DFT results

## tetragonal Ag2Ca3Zn in P4/mmm
PET-MAD-S 1.6 (machine-learned potential) results
conventional cell volume: 148.7 Å³
number of atoms in the cell: 6
volume per atom: 24.78 Å³

## monoclinic In3SbSeTe5 in Cm
DFT (PBE) results
unit cell volume: 678.1 Å³
number of formula units Z: 2

## trigonal Mn4ScZr in P-3m1
r2SCAN meta-GGA results
cell volume V (12 atoms): 202.1 Å³

## rhombohedral Se2Sn5Te3 in R-3m
DFT (PBEsol) results
cell volume V (hexagonal axes): 871.7 Å³
number of atoms in the cell: 30